DFT results

crystal; space group; functional; result
CrRh4; I4/m; PET-OMat-S (machine-learned potential); unit cell volume (Z = 2) 136.8 Å³
Zr4ZnAg3In4; Imm2; HSE06 hybrid DFT; volume of the conventional unit cell (24 atoms) 488.7 Å³
rock-salt MgS; Fm-3m; CHGNet 0.3.0 (machine-learned potential); "cell volume 142.8 Å³; number of formula units Z 4; volume per atom 17.85 Å³"
CdHg5S4Se2; P1; rVV10; unit cell volume (12 atoms) 307.4 Å³
BaSrCu2As2; P-3m1; r²SCAN+SOC; "unit-cell volume 142.0 Å³; number of atoms in the cell 6"
tetragonal Cr5Si3; -; r2SCAN meta-GGA; "unit-cell volume 390.1 Å³; number of formula units Z 4; volume per atom 12.19 Å³"
RbYSiO4; P2_1/m; r2SCAN meta-GGA; "unit cell volume 225.0 Å³; number of formula units Z 2"
BaCaSn4; F-43m; r2SCAN meta-GGA; unit-cell volume (24 atoms) 735.1 Å³
CuBC4N4; F-43m; r2SCAN meta-GGA; "conventional cell volume (Z = 4) 1254 Å³; volume per atom 31.36 Å³"
nevskite (BiSe); -; GFN1-xTB (tight binding); "unit cell volume 320.4 Å³; number of atoms in the cell 12"
Tl2CuGeCl6; Fm-3m; r2SCAN meta-GGA; "unit cell volume 970.4 Å³; number of atoms in the cell 40"
CuAl31As31I; R3m; r²SCANh; unit-cell volume (hexagonal axes, 192 atoms) 4401 Å³